{"compound": "NbMoSn4", "space_group": "P6_222", "system": "nonmagnetic calculation", "method": "r2SCAN", "formation energy from the elements [eV atom⁻¹]": 0.01}
{"compound": "ordered Mg0.8Cd0.2S", "space_group": "P3m1", "method": "r2SCAN", "formation energy from the elements [eV atom⁻¹]": -1.48}